Computed values

crystal & symmetry & theory & remark & result \\
\hline
MoReS$_4$ & Pmmn & rev-vdW-DF2 & - & unit cell volume (Z = 2) 211.2 Å³; volume per atom 17.60 Å³ \\
Ge2O3F2 & P-1 & r²SCAN & - & unit cell volume (Z = 2) 136.8 Å³ \\
CoCu & P3m1 & MEAM (force field) & - & unit cell volume 45.91 Å³; number of atoms in the cell 4 \\
RbAu3Si & R3m & DFT-LDA & - & unit cell volume (hexagonal axes, Z = 3) 332.3 Å³ \\
PuPd & Pnma & BEEF-vdW & - & unit cell volume 193.5 Å³; number of formula units Z 4 \\
Ir3TeBr7 & P3m1 & r2SCAN+rVV10 & - & unit cell volume (11 atoms) 290.8 Å³ \\
Cs3MoO3Br3 & R3 & HSE & - & unit cell volume (hexagonal axes, Z = 3) 948.3 Å³ \\
V$_4$N$_2$AsSb & P$\bar{6}$m2 & r²SCAN & - & unit cell volume (Z = 1) 99.59 Å³ \\
Ti$_2$VSi$_3$ & Amm2 & r2SCAN+D3(BJ)-ATM & - & unit cell volume 164.1 Å³; number of formula units Z 2 \\
InLi$_3$S$_2$ & Cmme & revPBE+D3(BJ) & - & unit cell volume 644.5 Å³; number of formula units Z 4 \\
ScInS$_2$ & R$\bar{3}$m & TM & - & unit cell volume (hexagonal axes, 12 atoms) 264.5 Å³ \\
YZn3AlTi3O12 & R-3 & r²SCAN & - & unit cell volume (hexagonal axes) 603.6 Å³; number of atoms in the cell 60 \\
Ba4CoTa2NbO12 & R-3m & r²SCAN & - & unit cell volume (hexagonal axes, 60 atoms) 828.0 Å³ \\
Tl$_2$Se & P$\bar{3}$m1 & r2SCAN+rVV10 & - & unit cell volume 94.47 Å³; number of atoms in the cell 3; volume per atom 31.49 Å³ \\
MoBr$_3$ & Pmmn & PBE+D3 & - & unit cell volume (16 atoms) 452.3 Å³ \\
TiIn & Pnma & r2SCAN+D3(BJ) & - & unit cell volume 150.4 Å³; number of formula units Z 4 \\
rock-salt ScP & Fm$\bar{3}$m & r²SCAN & - & unit cell volume (8 atoms) 150.4 Å³ \\
LaBi$_3$S$_6$ & P2$_1$/m & r2SCAN+rVV10 & - & unit cell volume (20 atoms) 519.2 Å³ \\
SnPbTi2O6 & I4mm & GGA-PBEsol & - & unit cell volume 258.8 Å³; number of atoms in the cell 20 \\
Ni2SbTe & P-3m1 & r2SCAN+rVV10 & - & unit cell volume (8 atoms) 151.7 Å³ \\
Ba$_2$Co$_3$O$_5$ & Immm & rigid-ion Morse (force field) & doubtful: it relaxed to a cell whose proportions differ from the given one's by over 8% & unit cell volume (20 atoms) 287.1 Å³; volume per atom 14.36 Å³ \\
body-centered cubic Na & - & HSEsol & - & unit cell volume 74.12 Å³; number of atoms in the cell 2 \\
AgInS$_2$ & R$\bar{3}$m & GGA-PBE & - & unit cell volume (hexagonal axes, 12 atoms) 244.1 Å³; volume per atom 20.34 Å³ \\
Li$_3$In$_2$ & P$\bar{3}$m1 & GGA-PBE & - & unit cell volume (Z = 1) 103.0 Å³; volume per atom 20.60 Å³ \\
TiGeO4 & I41/a & DFT-LDA & - & unit cell volume 220.7 Å³; number of atoms in the cell 24 \\
trippkeite CuAs$_2$O$_4$ & - & r2SCAN+U+rVV10 & - & unit cell volume 402.4 Å³; number of atoms in the cell 28; volume per atom 14.37 Å³ \\
Hf$_3$Pd$_4$P$_3$ & Pnma & r²SCAN & - & unit cell volume 620.8 Å³; number of atoms in the cell 40; volume per atom 15.52 Å³ \\
CuPt$_3$O$_4$ & Cmmm & r2SCAN+rVV10 & - & unit cell volume 195.8 Å³; number of formula units Z 2; volume per atom 12.24 Å³ \\
Ga$_2$Al$_2$Sb$_3$As & Fmm2 & GGA-PBEsol & - & unit cell volume 874.3 Å³; number of formula units Z 4 \\
In4AlP3As2 & R3m & PET-OMat-S (machine-learned potential) & - & unit cell volume (hexagonal axes) 793.5 Å³; number of formula units Z 3; volume per atom 26.45 Å³ \\
In2SnSe & I-42d & HSE & - & unit cell volume (Z = 4) 527.9 Å³ \\
TiB$_4$ & Immm & r²SCAN & - & unit cell volume 85.80 Å³; number of formula units Z 2 \\